Within r²SCAN, tetragonal CuDyAs2 [P4/nmm, no. 129] is found to have a product of resistivity and electron mean free path along the least favourable axis of 289 ×10⁻¹⁶ Ω m². Within r²SCAN, Y6GeAs2Se3 [C2/m] is found to have a product of resistivity and electron mean free path along the least favourable axis of 25.3 ×10⁻¹⁶ Ω m². Within r²SCAN, orthorhombic Ag3ScLa4 [Pmmm, no. 47] is found to have a product of resistivity and electron mean free path along the least favourable axis of 24.6 ×10⁻¹⁶ Ω m² and a degree of transport spin polarisation of 1 %. Within r²SCAN, orthorhombic In3Zn2Ba3 [Cmcm, no. 63] is found to have a product of resistivity and electron mean free path along the least favourable axis of 48.8 ×10⁻¹⁶ Ω m². tetragonal ZnNi was studied in r²SCAN, where its product of resistivity and electron mean free path along the least favourable axis equals 12.8 ×10⁻¹⁶ Ω m². monoclinic V3CuO8 [Cm, no. 8] was studied in r²SCAN, where its product of resistivity and electron mean free path along the least favourable axis equals 413 ×10⁻¹⁶ Ω m² and its degree of transport spin polarisation equals 100 %. Sc5Ge3 [I4/mcm] was studied in r²SCAN, where its product of resistivity and electron mean free path along the least favourable axis equals 39.5 ×10⁻¹⁶ Ω m² and its degree of transport spin polarisation equals 13 %. hexagonal Ga2Rh3Y [P6/mmm, no. 191] was studied in r²SCAN, where its product of resistivity and electron mean free path along the least favourable axis equals 28.6 ×10⁻¹⁶ Ω m².